Tl2CrV2Se6 [C2/m] / r²SCAN / distance to the convex hull: 37 meV/atom / cohesive energy: 3.70 eV per atom / total DOS at the Fermi energy: 0.27 per eV per atom / bare Sommerfeld coefficient: 7.0 mJ/(mol K²) / ρ_calc: 6.41 g/cm^3 / heat of formation with spin-orbit effects included: -0.752 eV per atom
Hf2TaGa2 [P4/mbm] / r²SCAN / distance to the convex hull: 56 meV/atom / cohesive energy: 5.74 eV per atom / total DOS at the Fermi energy: 0.64 per eV per atom / bare Sommerfeld coefficient: 7.55 mJ/(mol K²) / ρ_calc: 12.38 g/cm^3 / heat of formation with spin-orbit effects included: -0.472 eV per atom
CsTa4S8 [R-3m] / r²SCAN+rVV10 / distance to the convex hull: 92 meV/atom / cohesive energy: 5.78 eV per atom / total DOS at the Fermi energy: 0.58 per eV per atom / bare Sommerfeld coefficient: 17.8 mJ/(mol K²) / ρ_calc: 5.35 g/cm^3 / heat of formation with spin-orbit effects included: -1.251 eV per atom
Ba2CrS3 [Pnma] / r²SCAN+rVV10 / distance to the convex hull: 60 meV/atom / cohesive energy: 4.78 eV per atom / total DOS at the Fermi energy: 0.41 per eV per atom / bare Sommerfeld coefficient: 5.82 mJ/(mol K²) / ρ_calc: 4.38 g/cm^3
LaAcCu2Ge2 [P-3m1] / r²SCAN / distance to the convex hull: 1 meV/atom / cohesive energy: 4.54 eV per atom / total DOS at the Fermi energy: 0.21 per eV per atom / bare Sommerfeld coefficient: 2.94 mJ/(mol K²) / ρ_calc: 7.69 g/cm^3 / heat of formation with spin-orbit effects included: -0.712 eV per atom
Ca6Mg3Al [P21/m] / r²SCAN / distance to the convex hull: 51 meV/atom / cohesive energy: 2.20 eV per atom / total DOS at the Fermi energy: 0.74 per eV per atom / bare Sommerfeld coefficient: 17.4 mJ/(mol K²) / ρ_calc: 1.76 g/cm^3
Ni2SnS3 [P-3m1] / r²SCAN / distance to the convex hull: 59 meV/atom / cohesive energy: 4.00 eV per atom / total DOS at the Fermi energy: 0.29 per eV per atom / bare Sommerfeld coefficient: 4.14 mJ/(mol K²) / ρ_calc: 5.28 g/cm^3 / heat of formation with spin-orbit effects included: -0.425 eV per atom
Ca2Ag5Zn4 [Fmmm] / r²SCAN / distance to the convex hull: 58 meV/atom / cohesive energy: 2.39 eV per atom / total DOS at the Fermi energy: 0.40 per eV per atom / bare Sommerfeld coefficient: 10.4 mJ/(mol K²) / ρ_calc: 6.58 g/cm^3
MgPd2Al2 [P4/mbm] / r²SCAN / distance to the convex hull: 49 meV/atom / cohesive energy: 4.14 eV per atom / total DOS at the Fermi energy: 0.23 per eV per atom / bare Sommerfeld coefficient: 2.70 mJ/(mol K²) / ρ_calc: 6.20 g/cm^3
Mg3Rh4Al [R-3m] / r²SCAN / distance to the convex hull: 0.0 meV/atom / cohesive energy: 4.49 eV per atom / total DOS at the Fermi energy: 0.39 per eV per atom / bare Sommerfeld coefficient: 7.36 mJ/(mol K²) / ρ_calc: 7.44 g/cm^3
Ca3AuAl3Sn2 [P-62m] / r²SCAN / distance to the convex hull: 16 meV/atom / cohesive energy: 3.61 eV per atom / total DOS at the Fermi energy: 0.17 per eV per atom / bare Sommerfeld coefficient: 3.60 mJ/(mol K²) / ρ_calc: 5.09 g/cm^3 / heat of formation with spin-orbit effects included: -0.628 eV per atom
CaAuZn5 [Pnma] / r²SCAN / distance to the convex hull: 11 meV/atom / cohesive energy: 2.18 eV per atom / total DOS at the Fermi energy: 0.16 per eV per atom / bare Sommerfeld coefficient: 2.66 mJ/(mol K²) / ρ_calc: 8.16 g/cm^3 / heat of formation with spin-orbit effects included: -0.349 eV per atom
LaNiZn2 [R3m] / r²SCAN / distance to the convex hull: 72 meV/atom / cohesive energy: 3.22 eV per atom / total DOS at the Fermi energy: 0.73 per eV per atom / bare Sommerfeld coefficient: 6.88 mJ/(mol K²) / ρ_calc: 6.96 g/cm^3
Mg2PdSi [R3m] / r²SCAN / distance to the convex hull: 51 meV/atom / cohesive energy: 3.48 eV per atom / total DOS at the Fermi energy: 0.26 per eV per atom / bare Sommerfeld coefficient: 2.48 mJ/(mol K²) / ρ_calc: 4.31 g/cm^3
HfZn2 [P63/mmc] / r²SCAN / distance to the convex hull: 0.0 meV/atom / cohesive energy: 3.39 eV per atom / total DOS at the Fermi energy: 0.22 per eV per atom / bare Sommerfeld coefficient: 1.53 mJ/(mol K²) / ρ_calc: 10.34 g/cm^3 / heat of formation with spin-orbit effects included: -0.286 eV per atom [experimental value: HfZn2 (cubic Laves, MgCu2 type, Fd-3m): Sommerfeld coefficient = 19.8 mJ/(mol K²) (zero magnetic field, low-temperature heat capacity)]
Ti2Co2Ga [Immm] / r²SCAN / distance to the convex hull: 147 meV/atom / cohesive energy: 4.67 eV per atom / total DOS at the Fermi energy: 0.58 per eV per atom / bare Sommerfeld coefficient: 6.90 mJ/(mol K²) / ρ_calc: 6.97 g/cm^3
BaRuSn3 [I4mm] / r²SCAN / distance to the convex hull: 53 meV/atom / cohesive energy: 4.04 eV per atom / total DOS at the Fermi energy: 0.78 per eV per atom / bare Sommerfeld coefficient: 9.15 mJ/(mol K²) / ρ_calc: 7.34 g/cm^3 / heat of formation with spin-orbit effects included: -0.416 eV per atom
Ce4AsTe3 [I4/mmm] / r²SCAN+rVV10 / distance to the convex hull: 28 meV/atom / cohesive energy: 5.19 eV per atom / total DOS at the Fermi energy: 0.80 per eV per atom / bare Sommerfeld coefficient: 15.04 mJ/(mol K²) / ρ_calc: 6.66 g/cm^3 / heat of formation with spin-orbit effects included: -1.685 eV per atom
MnTi4S8 [C2/m] / r²SCAN / distance to the convex hull: 27 meV/atom / cohesive energy: 4.99 eV per atom / total DOS at the Fermi energy: 0.30 per eV per atom / bare Sommerfeld coefficient: 9.2 mJ/(mol K²) / ρ_calc: 3.38 g/cm^3
Pt3Ga2As [Cmcm] / r²SCAN / distance to the convex hull: 71 meV/atom / cohesive energy: 4.84 eV per atom / total DOS at the Fermi energy: 0.39 per eV per atom / bare Sommerfeld coefficient: 5.52 mJ/(mol K²) / ρ_calc: 12.92 g/cm^3 / heat of formation with spin-orbit effects included: -0.544 eV per atom
Ba2La3Sn4 [P21/c] / r²SCAN / distance to the convex hull: 0.0 meV/atom / cohesive energy: 4.11 eV per atom / total DOS at the Fermi energy: 0.25 per eV per atom / bare Sommerfeld coefficient: 5.31 mJ/(mol K²) / ρ_calc: 5.89 g/cm^3 / heat of formation with spin-orbit effects included: -0.901 eV per atom
Pd12Te [P-1] / r²SCAN / distance to the convex hull: 17 meV/atom / cohesive energy: 4.04 eV per atom / total DOS at the Fermi energy: 1.09 per eV per atom / bare Sommerfeld coefficient: 33.3 mJ/(mol K²) / ρ_calc: 11.59 g/cm^3 / heat of formation with spin-orbit effects included: -0.076 eV per atom
YPtZn2Al [Imm2] / r²SCAN / distance to the convex hull: 83 meV/atom / cohesive energy: 3.99 eV per atom / total DOS at the Fermi energy: 0.48 per eV per atom / bare Sommerfeld coefficient: 5.65 mJ/(mol K²) / ρ_calc: 8.08 g/cm^3 / heat of formation with spin-orbit effects included: -0.718 eV per atom
Sr3MgZn8 [R3m] / r²SCAN / distance to the convex hull: 91 meV/atom / cohesive energy: 1.72 eV per atom / total DOS at the Fermi energy: 0.47 per eV per atom / bare Sommerfeld coefficient: 13.3 mJ/(mol K²) / ρ_calc: 5.38 g/cm^3